With r2SCAN+U, we obtain for Sr3Mn2MoO9 (space group P-3m1) a principal component of the electric field gradient at the manganese site of -0.39 ×10²¹ V/m², an electric field gradient asymmetry η at the manganese nucleus of 0.00, a Mn quadrupolar coupling constant CQ (absolute value) of 3.07 MHz, a highest pure quadrupole resonance frequency of manganese of 0.922 MHz, a principal component of the electric field gradient at the molybdenum site of 0.12 ×10²¹ V/m² and an electric field gradient asymmetry η at the molybdenum nucleus of 0.00.